Calculated properties

When Hf₂NiFeO₆ (R3, No. 146) is calculated with SevenNet-0 (machine-learned potential), the unit-cell volume (hexagonal axes) is 355.8 Å³ and the number of formula units Z is 3. We ran r2SCAN on MnEuNaH₆ (F4̄3m, No. 216) and found that its volume of the unit cell (Z = 4) is 375.1 Å³. We ran PBEsol on Ni3O4 (Cmmm) (remark: not the ground state; doubtful) and found that its volume of the unit cell (14 atoms) is 130.7 Å³. We ran r2SCAN on Ir₄ErB₄ (P4₂/nmc, No. 137) and found that its unit cell volume (18 atoms) is 213.1 Å³ and its volume per atom is 11.84 Å³. We ran PBEsol on Hf2CrN3 (C2/c) and found that its cell volume V (Z = 4) is 253.3 Å³. We ran PET-OMat-S (machine-learned potential) on Heusler MnCo₂Si and found that its unit cell volume is 178.5 Å³ and its number of formula units Z is 4. We ran PET-OMat-S (machine-learned potential) on CrRuPt2Cd2 (R3m) and found that its unit cell volume (hexagonal axes) is 354.3 Å³ and its number of atoms in the cell is 18. When Ni2Ta6C3S6 (C2/m) is calculated with r2SCAN+rVV10, the cell volume (Z = 2) is 493.3 Å³. We ran PBEsol on W₂InCuO₈ (C2/c, No. 15) and found that its cell volume V (Z = 4) is 550.9 Å³. When ZnRh₃ (Imm2, No. 44) is calculated with PET-MAD-S 1.6 (machine-learned potential), the cell volume is 108.8 Å³, the number of formula units Z is 2 and the volume per atom is 13.60 Å³. We ran PET-OMat-S+D3(BJ) (machine-learned potential) on PtSnS₄ (C2/m, No. 12) and found that its cell volume V is 243.5 Å³, its number of atoms in the cell is 12 and its volume per atom is 20.29 Å³. We ran MACE-MPA-0 (machine-learned potential) on NbC (P63/mmc) and found that its cell volume (4 atoms) is 45.33 Å³ and its volume per atom is 11.33 Å³. We ran r2SCAN on CuSiP₂ (I4̄2d, No. 122) and found that its unit cell volume (Z = 4) is 283.2 Å³ and its volume per atom is 17.70 Å³. We ran r2SCAN on AlPd₃ (Pm3̄m, No. 221) and found that its volume of the conventional unit cell is 58.15 Å³ and its number of atoms in the cell is 4. When Nb₃S₂ (Pnma, No. 62) is calculated with r2SCAN+rVV10, the conventional cell volume (20 atoms) is 314.0 Å³. When cubic LuH₂ is calculated with r2SCAN, the cell volume (12 atoms) is 125.3 Å³ and the volume per atom is 10.44 Å³. When SrHN (I4mm) is calculated with PET-OMAD-S+D3(BJ) (machine-learned potential), the cell volume (6 atoms) is 80.68 Å³. We ran HSE06 on SnCu₂Y₂ (P2/m, No. 10) and found that its conventional cell volume is 107.5 Å³, its number of atoms in the cell is 5 and its volume per atom is 21.51 Å³. We ran r2SCAN on ordered Ta₀.₅Nb₀.₅W₀.₅Mo₀.₅ (P4mm, No. 99) and found that its conventional cell volume is 66.82 Å³ and its number of atoms in the cell is 4. We ran PBEsol on CoMnGe (I4mm, No. 107) and found that its unit cell volume is 69.81 Å³ and its number of formula units Z is 2. When HgMg₃O₄ (Imm2, No. 44) is calculated with MACE-MPA-0 (machine-learned potential), the unit-cell volume is 205.9 Å³ and the number of formula units Z is 2. When SnSiGe2 (P-4m2) is calculated with PBEsol, the volume of the conventional unit cell is 205.8 Å³ and the number of formula units Z is 2. We ran MACE-MPA-0 (machine-learned potential) on ZnSr₂Ba (P4/mmm, No. 123) and found that its unit cell volume is 172.8 Å³ and its number of atoms in the cell is 4. When Eu₂TeSe (R3̄m, No. 166) is calculated with SevenNet-0 (machine-learned potential), the cell volume (hexagonal axes) is 387.9 Å³ and the number of formula units Z is 3. When rock-salt InN (Fm3̄m, No. 225) is calculated with LDA, the conventional cell volume is 97.67 Å³ and the number of formula units Z is 4. We ran LDA on TaTi₂YO₈ (I4̄m2, No. 119) and found that its unit cell volume is 289.7 Å³ and its number of formula units Z is 2. We ran r2SCAN on V2Cr4Ga3N3 (Cmcm) and found that its conventional cell volume is 559.7 Å³ and its number of atoms in the cell is 48. When SnCrSeO₄ (P1, No. 1) is calculated with r2SCAN+U+rVV10, the unit cell volume (Z = 8) is 763.8 Å³. We ran r2SCAN on Sn₃Pd₂IrMg₃ (P6̄2m, No. 189) and found that its cell volume V is 166.0 Å³ and its number of formula units Z is 1. When CdPb₄Se₂Te₃ (R3m, No. 160) is calculated with r2SCAN-L, the volume of the conventional unit cell (hexagonal axes) is 943.4 Å³, the number of formula units Z is 3 and the volume per atom is 31.45 Å³. When CuAu₂Si (P4/mmm, No. 123) is calculated with vdW-DF3-opt1, the cell volume is 61.42 Å³ and the number of formula units Z is 1. We ran vdW-DF-cx on spinel Cr₂ZnS₄ (Fd3̄m, No. 227) and found that its unit-cell volume (56 atoms) is 969.9 Å³ and its volume per atom is 17.32 Å³.